Li2BeSiTe4 in I-4, no. 82 / r2SCAN+rVV10 / C_V at 50 K: 64.8 J/(mol K) / C_V at 100 K: 105.6 J/(mol K) / C_V at 200 K: 156.0 J/(mol K) / C_V at 298 K: 176.8 J/(mol K) / C_V at 600 K: 193.6 J/(mol K) / C_V at 1000 K: 197.6 J/(mol K)
MoRh8 in I4/mmm, no. 139, -1% (001) biaxial strain / PBEsol+DMFT / γ: 27.945 mJ/(mol K²)
RbNb2PS10 in Pc, no. 7 / r2SCAN / C_V at 50 K: 81 J/(mol K) / C_V at 100 K: 162 J/(mol K) / C_V at 200 K: 259 J/(mol K) / C_V at 298 K: 300 J/(mol K) / C_V at 600 K: 335 J/(mol K) / C_V at 1000 K: 344 J/(mol K)
Ca3PtSn3Bi2 in P-62m, no. 189 / r2SCAN+rVV10 / formation energy relative to the convex hull: 71 meV atom⁻¹ / cohesive energy E_c: 3.84 eV/atom / DOS(E_F): 0.40 per eV per atom / γ_band: 8.55 mJ/(mol K²) / crystallographic density D_x: 7.32 g cm⁻³ / heat of formation with spin-orbit effects included: -0.693 eV/atom
La3Mg2Ge4 in C2/m, no. 12 / r2SCAN / formation energy relative to the convex hull: 38 meV atom⁻¹ / cohesive energy E_c: 4.18 eV/atom / DOS(E_F): 0.28 per eV per atom / γ_band: 5.85 mJ/(mol K²) / crystallographic density D_x: 5.68 g cm⁻³
Ag2CuInS4 in Fmm2, no. 42 / PBEsol+DMFT / γ: 16.632 mJ/(mol K²)
LaCuGa3 in I4mm, no. 107 / r2SCAN / phonon entropy at 50 K: 20.5 J/(mol K) / phonon entropy at 100 K: 68.0 J/(mol K) / phonon entropy at 200 K: 139.5 J/(mol K) / phonon entropy at 298 K: 186.5 J/(mol K) / phonon entropy at 600 K: 271.5 J/(mol K) / phonon entropy at 1000 K: 335.0 J/(mol K)
simple hexagonal Sn / r2SCAN / formation energy relative to the convex hull: 136 meV atom⁻¹ / cohesive energy E_c: 3.12 eV/atom / DOS(E_F): 0.47 per eV per atom / γ_band: 1.11 mJ/(mol K²) / crystallographic density D_x: 7.17 g cm⁻³ / heat of formation with spin-orbit effects included: 0.138 eV/atom [observed: Sn (I41/amd): density 7.287 g/cm³ (near STP); Sn (gray, Fd-3m): formation enthalpy -0.5 kcal/mol (298 K); Sn (white tin, I41/amd): cohesive energy 3.13 eV per atom (heat of sublimation); Sn (white, I41/amd): Sommerfeld coefficient 1.75 mJ/(mol K²)]
PdCuO2 in R-3m, no. 166 / PBEsol+DMFT / γ: 17.392 mJ/(mol K²)
W3Ta in Pm-3n / r2SCAN / lowest optical phonon frequency at Γ (imaginary shown as negative): 96.11 cm-1 / average linear thermal expansion coefficient at 300 K: 4.926 ppm/°C / Grüneisen constant γ at 300 K: 1.716 / heat capacity at constant pressure (300 K): 98.16 J/(mol K) / standard entropy at 298.15 K: 143.68 J/(mol K)
CuHg2AlS4 in I-4, no. 82 / r2SCAN / lowest optical phonon frequency at Γ (imaginary shown as negative): 35.71 cm-1 / average linear thermal expansion coefficient at 300 K: 6.754 ppm/°C / Grüneisen constant γ at 300 K: 0.834 / heat capacity at constant pressure (300 K): 181.76 J/(mol K) / standard entropy at 298.15 K: 280.72 J/(mol K)
Ti2TaSe6 in P-31m / r2SCAN+rVV10 / formation energy relative to the convex hull: 0.0 meV atom⁻¹ / cohesive energy E_c: 5.00 eV/atom / DOS(E_F): 0.41 per eV per atom / γ_band: 8.73 mJ/(mol K²) / crystallographic density D_x: 6.26 g cm⁻³ / heat of formation with spin-orbit effects included: -1.183 eV/atom
Y2B3C in Pmm2, no. 25 / r2SCAN / formation energy relative to the convex hull: 123 meV atom⁻¹ / cohesive energy E_c: 6.25 eV/atom / DOS(E_F): 0.22 per eV per atom / γ_band: 3.06 mJ/(mol K²) / crystallographic density D_x: 5.42 g cm⁻³
TiNbAu in P2_1/m, no. 11 / r2SCAN / formation energy relative to the convex hull: 73 meV atom⁻¹ / cohesive energy E_c: 5.10 eV/atom / DOS(E_F): 0.80 per eV per atom / γ_band: 5.67 mJ/(mol K²) / crystallographic density D_x: 10.83 g cm⁻³ / heat of formation with spin-orbit effects included: -0.277 eV/atom
V3MnFe in C2/m, no. 12 / r2SCAN / formation energy relative to the convex hull: 112 meV atom⁻¹ / cohesive energy E_c: 4.42 eV/atom / DOS(E_F): 0.82 per eV per atom / γ_band: 9.70 mJ/(mol K²) / crystallographic density D_x: 7.15 g cm⁻³
glassy 82.6HfO2-8.7Al2O3-8.7TiO2 (mol%) / r2SCAN+rVV10 (remark: a learned potential made the glass) / lattice vibrational entropy at 300 K: 2.30 k_B per atom / zero point energy E_ZP: 71.3 meV atom⁻¹
Ba2AuUS5 in Cmc2_1, no. 36 / r2SCAN+rVV10 / formation energy relative to the convex hull: 26 meV atom⁻¹ / cohesive energy E_c: 5.03 eV/atom / DOS(E_F): 0.35 per eV per atom / γ_band: 7.47 mJ/(mol K²) / crystallographic density D_x: 6.23 g cm⁻³ / heat of formation with spin-orbit effects included: -1.744 eV/atom
glassy As13Ge10Te77 / r2SCAN+rVV10 (remark: a learned potential made the glass) / lattice vibrational entropy at 300 K: 5.88 k_B per atom / zero point energy E_ZP: 19.0 meV atom⁻¹
NbNi2Al in P4/mmm, (110) surface, 5.9 Å film / PBEsol+DMFT / γ: 8.648 mJ/(mol K²)
Sc2NbZn in P4/mmm, no. 123 / PBEsol+DMFT / γ: 9.736 mJ/(mol K²)
Ba2IrNiZn6 in R-3m, no. 166 / PBEsol+DMFT / γ: 8.09 mJ/(mol K²)
MnAl3 in P42/mnm, +0.8% biaxial strain in the (001) plane / PBEsol+DMFT / γ: 16.448 mJ/(mol K²)
L12-ordered Ni3Co / PBEsol+DMFT / γ: 112.48 mJ/(mol K²)
ScS in P-6m2, no. 187 / PET-OMAD-S (machine-learned potential) / standard entropy at 298.15 K: 48.50 J/(mol K)